Calculated properties

| crystal | case | method | remark | FWHM at 300 K of the luminescence from electron capture by a centre of charge -1 [eV] |
|---|---|---|---|---|
| B-tantalum pentoxide | Ga$_\text{Ta}$ | r2SCAN with HSE06 band edges | further charges may be stable | 0.74 |